Computed values

formula  symmetry  system  functional  remark  result
AlNd2O3N  I4mm  at T = 600 K  r2SCAN  -  phonon thermal conductivity along the a axis 4.7 W m⁻¹ K⁻¹; lattice thermal conductivity along the b axis 4.7 W m⁻¹ K⁻¹; phonon thermal conductivity parallel to c 3.8 W m⁻¹ K⁻¹
MgY2Se4 spinel  -  Li_{Mg}, defect formation energy minimized over growth conditions  r2SCAN+rVV10 with HSE06 band edges  further charges may be stable  formation energy E_f of the defect with charge 0 for a Fermi level at the top of the valence band 1.24 eV; formation energy E_f of the defect with charge -1 for a Fermi level at the top of the valence band 1.48 eV